formula	space group	method	result
scheelite WSrO<sub>4</sub>	-	PET-OMAD-S (machine-learned potential)	unit-cell volume (Z = 4) 346.1 Å³
CdGa4Bi4Se	R3m	HISS	unit-cell volume (hexagonal axes, Z = 3) 922.8 Å³
Au<sub>3</sub>Mg<sub>2</sub>Y<sub>3</sub>	P6<sub>3</sub>/mcm	r²SCAN	unit-cell volume (Z = 2) 370.9 Å³
ZrLa<sub>2</sub>N<sub>2</sub>S<sub>2</sub>	P-6m2	PBE	unit-cell volume (7 atoms) 145.1 Å³; volume per atom 20.72 Å³
MgBaN<sub>4</sub>	C2	HSE06	unit-cell volume 187.1 Å³; number of formula units Z 2
Pd2Sn	P63/mmc	PBEsol	unit-cell volume (Z = 2) 98.52 Å³; volume per atom 16.42 Å³
MoWCSi	Pmm2	LDA	unit-cell volume 49.95 Å³; number of atoms in the cell 4; volume per atom 12.49 Å³
InAlAg<sub>2</sub>Te<sub>4</sub>	I-4	PET-OMat-S (machine-learned potential)	unit-cell volume 531.6 Å³; number of formula units Z 2; volume per atom 33.23 Å³
In<sub>2</sub>AuAg	P-3m1	vdW-DF-cx	unit-cell volume (Z = 1) 88.88 Å³; volume per atom 22.22 Å³
BeSrSbH	P3m1	HSE06	unit-cell volume (4 atoms) 75.98 Å³
Ag2ZnGeSe4	I-4	HSE06	unit-cell volume 401.9 Å³; number of formula units Z 2; volume per atom 25.12 Å³
Pb3SnO6	R-3	PBEsol0	unit-cell volume (hexagonal axes, 30 atoms) 416.7 Å³